DFT results

formula & symmetry & theory & result \\
\hline
ZnInSbTe & #31 & r2SCAN+rVV10 & volume of the conventional unit cell 251.0 Å³; number of formula units Z 2 \\
palmierite-type Ba3Nb2O8 & - & r2SCAN+rVV10 & unit cell volume (hexagonal axes, 39 atoms) 667.9 Å³; volume per atom 17.13 Å³ \\
La4Co2ZnCd2 & Pm & r²SCAN & unit cell volume (Z = 1) 223.7 Å³ \\
Ti2Nb2CN3 & #47 & PBEsol & volume of the conventional unit cell 80.75 Å³; number of atoms in the cell 8 \\
SrSn3 & #99 & r²SCAN & unit cell volume (4 atoms) 120.2 Å³ \\
Pb2ScBiO6 & #148 & SevenNet-l3i5+D3(BJ) (machine-learned potential) & unit-cell volume (hexagonal axes, Z = 3) 428.1 Å³ \\
C11b HfPd2 & - & r²SCAN & unit-cell volume (Z = 2) 100.7 Å³ \\
NaLiO & Cmmm & r²SCAN & volume of the unit cell (Z = 4) 150.2 Å³; volume per atom 12.51 Å³ \\
LaCrSb3 (lanthanum chromium triantimonide) & #57 & r2SCAN+rVV10 & unit cell volume (Z = 4) 517.8 Å³ \\
NbMo2SiC4 & #156 & optB86b-vdW & volume of the unit cell (8 atoms) 98.17 Å³; volume per atom 12.27 Å³ \\
CsKCuBrCl6 & #131 & HSE06 & unit cell volume 631.8 Å³; number of atoms in the cell 20 \\
TaNb2N5 & #63 & r2SCANh & unit cell volume 407.7 Å³; number of atoms in the cell 32 \\
Tl2CrBr4 & P4/mmm & r²SCAN & unit cell volume 247.9 Å³; number of atoms in the cell 7 \\
CuAu-ordered AlGaN2 & P-4m2 & PET-OMat-S (machine-learned potential) & volume of the conventional unit cell (4 atoms) 44.76 Å³; volume per atom 11.19 Å³ \\
Rh2VSn & #139 & BEEF-vdW & unit-cell volume 125.0 Å³; number of atoms in the cell 8; volume per atom 15.62 Å³ \\
ScInTe2 & #160 & PBEsol & unit-cell volume (hexagonal axes) 350.8 Å³; number of atoms in the cell 12; volume per atom 29.23 Å³ \\
Pb2Zn2Se3Te & #6 & PET-OMAD-S (machine-learned potential) & conventional cell volume 223.9 Å³; number of formula units Z 1 \\
Cu2HgSiS2Se2 & #42 & PBEsol & unit cell volume (32 atoms) 651.4 Å³; volume per atom 20.36 Å³ \\
TlYbZnCl7 & #2 & r²SCAN & unit-cell volume 2365 Å³; number of formula units Z 8 \\
Ag2TaF8 & #12 & r2SCAN+rVV10 & conventional cell volume 314.4 Å³; number of formula units Z 2 \\
TlCdRhCl6 & P312 & HSE06 & unit cell volume 263.7 Å³; number of atoms in the cell 9 \\
NiRh2Al3 & #164 & PBEsol & unit cell volume (6 atoms) 76.66 Å³ \\
K3Ca(CO3)(PO4) & #11 & r²SCAN & unit cell volume (Z = 2) 399.1 Å³; volume per atom 15.35 Å³ \\
NiCu2 & #164 & EAM (force field) & volume of the conventional unit cell (Z = 1) 34.56 Å³ \\
GaAuSb & #129 & LDA & volume of the conventional unit cell 136.0 Å³; number of formula units Z 2 \\
Nb2MoRu4Rh & P4/mmm & MACE-MPA-0 (machine-learned potential) & conventional cell volume 122.8 Å³; number of formula units Z 1 \\
WSe3 (tungsten triselenide) & #129 & PBE & unit-cell volume 304.1 Å³; number of atoms in the cell 8 \\
RbEr2Cu3S5 & Cmcm & r²SCAN & unit cell volume (Z = 4) 886.2 Å³; volume per atom 20.14 Å³ \\
stannite Cu2CdSnSe4 & I-42m & PBEsol+D3(BJ) & cell volume V (Z = 2) 372.2 Å³ \\
VNi5As & #123 & SevenNet-0 (machine-learned potential) & conventional cell volume (7 atoms) 86.00 Å³; volume per atom 12.29 Å³ \\
YCu2Al2 & I4/mmm & r²SCAN & cell volume V 170.6 Å³; number of atoms in the cell 10; volume per atom 17.06 Å³ \\
BaPbSe3 & #12 & AM05 & conventional cell volume (20 atoms) 669.6 Å³; volume per atom 33.48 Å³ \\